compound, symmetry, functional, remark, result
InGaN2, P3m1, GFN1-xTB (tight binding), -, unit cell volume 59.93 Å³; number of formula units Z 1
PdH, Fm-3m, HSE06+D3, -, unit cell volume 65.36 Å³; number of atoms in the cell 8; volume per atom 8.170 Å³
NbCs₂O₃F, No. 107, DFT (LDA), -, unit cell volume (Z = 2) 240.8 Å³; volume per atom 17.20 Å³
SiI₃, No. 148, r2SCAN+D3(BJ), doubtful: two programs disagree under rev-vdW-DF2, "unit cell volume (hexagonal axes, Z = 6) 1002 Å³"
LuO₃H₃, No. 176, r2SCAN+D4, -, unit cell volume 113.5 Å³; number of formula units Z 2
ZnZr₂, No. 139, DFT (r2SCAN), -, unit cell volume (Z = 2) 122.4 Å³; volume per atom 20.40 Å³
LiF, -, DFT (LDA), -, unit cell volume 61.99 Å³; number of formula units Z 4
Na3Cd2NpS6, C2/m, DFT (r2SCAN), -, unit cell volume 518.2 Å³; number of atoms in the cell 24
MgS, F-43m, DFT (r2SCAN), -, unit cell volume 181.6 Å³; number of formula units Z 4; volume per atom 22.70 Å³
Nb3S4, Pnnm, r2SCAN+rVV10, -, unit cell volume 245.0 Å³; number of formula units Z 2; volume per atom 17.50 Å³
In₂Cu₂SiGeSe₈, No. 5, SevenNet-0+D3(BJ) (machine-learned potential), -, unit cell volume 686.5 Å³; number of formula units Z 2
Mo₂GeSi₃, No. 38, DFT-PBEsol, -, unit cell volume 164.3 Å³; number of atoms in the cell 12
LaRuIrP2, I-4m2, hybrid DFT (HSE06), -, unit cell volume (Z = 2) 176.7 Å³
Ti₃Y₂O₉, No. 11, DFT (r2SCAN), -, unit cell volume (Z = 4) 664.7 Å³; volume per atom 11.87 Å³
FeTeSe, No. 19, DFT (r2SCAN), -, unit cell volume (Z = 4) 269.4 Å³
Al₅Mn₂Ti, No. 123, DFT (r2SCAN), -, unit cell volume (8 atoms) 119.6 Å³